First-principles data

Q: What does r2SCAN meta-GGA give for Ni9 Rh1 Ti2 (P4/mmm, #123)?
A: The energy above hull is 85 meV/atom, the cohesive energy is 4.98 eV/atom, the states at Fermi level is 0.73 per eV per atom, the unenhanced Sommerfeld coefficient is 20.5 mJ/(mol K²) and the density is 8.78 g/cm³.

Task: estimate the r2SCAN meta-GGA result for Ga2 Mg8 Pd1 (C2/m, #12).
Answer: energy above hull 23 meV/atom, cohesive energy 2.36 eV/atom, states at Fermi level 0.29 per eV per atom, unenhanced Sommerfeld coefficient 7.6 mJ/(mol K²) and density 3.37 g/cm³

Q: What does r2SCAN meta-GGA give for Co4 In1 (I4/m, #87)?
A: The energy above hull is 179 meV/atom, the cohesive energy is 4.09 eV/atom, the states at Fermi level is 0.71 per eV per atom, the unenhanced Sommerfeld coefficient is 8.30 mJ/(mol K²) and the density is 9.15 g/cm³.

Task: estimate the r2SCAN meta-GGA result for Al1 Fe6 V1 (P4/mmm, #123).
Answer: energy above hull 16 meV/atom, cohesive energy 4.67 eV/atom, states at Fermi level 0.52 per eV per atom, unenhanced Sommerfeld coefficient 9.76 mJ/(mol K²) and density 7.07 g/cm³

Task: estimate the r2SCAN meta-GGA result for Ti2Rh5Sn (Pbam).
Answer: energy above hull 0.0 meV/atom, cohesive energy 5.77 eV/atom, states at Fermi level 0.38 per eV per atom, unenhanced Sommerfeld coefficient 7.12 mJ/(mol K²), density 10.25 g/cm³ and formation energy with spin-orbit coupling -0.787 eV/atom

Q: What does r2SCAN meta-GGA give for Nb7 Pt1 (R-3m, #166)?
A: The energy above hull is 29 meV/atom, the cohesive energy is 6.56 eV/atom, the states at Fermi level is 0.58 per eV per atom, the unenhanced Sommerfeld coefficient is 11.04 mJ/(mol K²), the density is 10 g/cm³ and the formation energy with spin-orbit coupling is -0.224 eV/atom.

Task: estimate the r2SCAN meta-GGA result for Au2 In1 Sn1 (Pm, #6).
Answer: energy above hull 29 meV/atom, cohesive energy 3.31 eV/atom, states at Fermi level 0.33 per eV per atom, unenhanced Sommerfeld coefficient 3.16 mJ/(mol K²), density 11.98 g/cm³ and formation energy with spin-orbit coupling -0.188 eV/atom

Q: What does r2SCAN meta-GGA give for As4 Ba2 Cu3 Mg1 (P-4m2, #115)?
A: The energy above hull is 30 meV/atom, the cohesive energy is 3.62 eV/atom, the states at Fermi level is 0.15 per eV per atom, the unenhanced Sommerfeld coefficient is 3.6 mJ/(mol K²) and the density is 6.25 g/cm³.

Task: estimate the r2SCAN meta-GGA result for BiNi2SnO6 (R3).
Answer: energy above hull 103 meV/atom, cohesive energy 4.50 eV/atom, states at Fermi level 0.06 per eV per atom, unenhanced Sommerfeld coefficient 1.5 mJ/(mol K²), density 7.75 g/cm³ and formation energy with spin-orbit coupling -1.256 eV/atom

Q: What does r2SCAN meta-GGA give for Nb3S4 (P63/m)?
A: The energy above hull is 0.0 meV/atom, the cohesive energy is 5.75 eV/atom, the states at Fermi level is 0.48 per eV per atom, the unenhanced Sommerfeld coefficient is 7.91 mJ/(mol K²) and the density is 4.95 g/cm³.
When it is measured, the Sommerfeld coefficient is 13.58 mJ/(mol K²).

Task: estimate the r2SCAN meta-GGA result for P3 Sc2 Y1 (Immm, #71).
Answer: energy above hull 31 meV/atom, cohesive energy 5.44 eV/atom, states at Fermi level 0.10 per eV per atom, unenhanced Sommerfeld coefficient 1.32 mJ/(mol K²) and density 3.72 g/cm³

Task: estimate the r2SCAN meta-GGA result for La5Ag3 (P4/mmm).
Answer: energy above hull 5 meV/atom, cohesive energy 3.73 eV/atom, states at Fermi level 0.99 per eV per atom, unenhanced Sommerfeld coefficient 18.72 mJ/(mol K²) and density 6.90 g/cm³

Task: estimate the r2SCAN meta-GGA result for Cu11 Rh1 (C2/m, #12).
Answer: energy above hull 4 meV/atom, cohesive energy 4.02 eV/atom, states at Fermi level 0.38 per eV per atom, unenhanced Sommerfeld coefficient 10.7 mJ/(mol K²) and density 9.50 g/cm³

Task: estimate the r²SCAN+rVV10 result for Np1 Pa2 Rb3 Te6 (C2/m, #12).
Answer: energy above hull 19 meV/atom, cohesive energy 4.24 eV/atom, states at Fermi level 0.38 per eV per atom, unenhanced Sommerfeld coefficient 10.8 mJ/(mol K²), density 6.33 g/cm³ and formation energy with spin-orbit coupling -1.199 eV/atom

Q: What does r2SCAN meta-GGA give for Mn1 Rh3 V2 (Cmmm, #65)?
A: The energy above hull is 13 meV/atom, the cohesive energy is 5.26 eV/atom, the states at Fermi level is 0.64 per eV per atom, the unenhanced Sommerfeld coefficient is 9.06 mJ/(mol K²) and the density is 9.46 g/cm³.

Task: estimate the r2SCAN meta-GGA result for Ta3FeRu4 (Pmmm).
Answer: energy above hull 35 meV/atom, cohesive energy 7.05 eV/atom, states at Fermi level 0.46 per eV per atom, unenhanced Sommerfeld coefficient 8.64 mJ/(mol K²), density 13.79 g/cm³ and formation energy with spin-orbit coupling -0.343 eV/atom